Calculated properties

Formula & Space group & Case & Theory & Remark & Result \\
\hline
LuO$_{6}$Y$_{3}$ & C2, #5 & Lu vacancy, site 2a at 0 0.5 0 & r2SCAN with HSE06 band edges & - & emission FWHM at room temperature for electron capture in charge state -2 0.63 eV \\
Nb$_{6}$TaW$_{3}$ & P2$_{1}$/m, #11 & - & r2SCAN & - & average QTAIM charge of Ta -0.07 e; average QTAIM charge of Nb 0.41 e; average QTAIM charge of W -0.79 e \\
MnPd3Au4 & Immm & - & MACE-MPA-0 (machine-learned potential) & - & softest optical mode frequency at q = 0 (negative if unstable) 64.16 cm^-1 \\
2H-molybdenum disulphide & P6$_{3}$/mmc, #194 & S-site N & HSE06 & shallow levels aren't counted & highest thermodynamically stable charge state 0 e; min. stable charge state -1 e \\
HgS$_{3}$Sn & C222$_{1}$, #20 & temperature: 300 & Boltzmann equation in r2SCAN & - & Tr(κ$_{L}$)/3 at room temperature from DFT (r2SCAN) and the Boltzmann transport equation 0.63 W m⁻¹ K⁻¹; smallest principal value of the lattice thermal conductivity tensor at room temperature calculated with the r²SCAN functional 0.53 W m⁻¹ K⁻¹; κ$_{ph}$ anisotropy (most conductive over least conductive direction) at room temperature in r2SCAN 1.47; mean fractional phonon linewidth ⟨Γ/ω⟩ at room temperature from r²SCAN 3.8 %; Wigner coherence term as a fraction of the total lattice thermal conductivity at room temperature (r2SCAN, Boltzmann transport) 13.43 % \\
Br$_{9}$CdCs$_{3}$Cu$_{2}$ & P$\bar{3}$m1, #164 & - & r2SCAN+U+rVV10 & - & maximum ρλ over the transport axes 83.3 ×10⁻¹⁶ Ω m² \\
As$_{2}$CoLa$_{6}$ & Pmc2$_{1}$, #26 & - & r2SCAN+rVV10 & - & calculated energy gap 0.00 eV \\
MgSi$_{5}$ & P31m, #157 & - & PBEsol & - & crystal density 2.31 g/cc; DOS(E$_{F}$) 0.05 per eV per atom \\
ScMnPb & P4/nmm & - & r2SCAN & - & unit cell dimension a 4.203 Å; lattice parameter c 7.445 Å; crystal density 7.754 g/cc; average nearest-neighbor distance 2.941 Å; average nearest-neighbor distance around Pb (CN = 9) 2.962 Å \\
monoclinic ZrO2 & P21/c & F on O's site next to Mg on Zr's site & HSE06 & - & magnetic moment (q = -1) 0 μ_B \\
FePd5Au2 & I4/mmm & - & r2SCAN+SOC & - & m$_{orb}$(Au) for M ∥ c 0.023 μ_B; μ$_{orb}$ of Au (spins ∥ a) 0.020 μ_B \\
AlBiO$_{6}$Sr$_{2}$ & R$\bar{3}$, #148 & - & HSE06 & - & mean atomic volume 12.4 Å³/atom \\
Y2PtAuIn4 & Amm2 & - & r2SCAN & - & lightness in the CIE L*a*b* color space 80; colour parameter a* 1; b* 2; C* (CIELAB color) 3 \\
L10 IrMn & - & - & r2SCAN & - & coefficient of thermal expansion (CTE) in the a direction at room temperature 9.4 10⁻⁶/K; b-axis CTE at room temperature 9.4 10⁻⁶/K; linear thermal expansion coefficient along the c axis at room temperature 8.4 10⁻⁶/K \\
Fe$_{5}$IrNi$_{2}$ & I4/mmm, #139 & - & r2SCAN & - & single-crystal elastic constant C11 287 GPa; single-crystal elastic constant C12 125 GPa; single-crystal elastic constant C13 180 GPa; single-crystal elastic constant C33 245 GPa; single-crystal elastic constant C44 114 GPa; single-crystal elastic constant C66 92.5 GPa \\
AlCoIrZr & F$\bar{4}$3m, #216 & +1.2% biaxial strain in the (001) plane & PBEsol+DMFT & - & max. long-lived d moment (PM state) 0.766 μ_B; maximum instantaneous local moment of a d shell 1.543 μ_B; ratio of the quasiparticle effective mass to the band mass 2.399 \\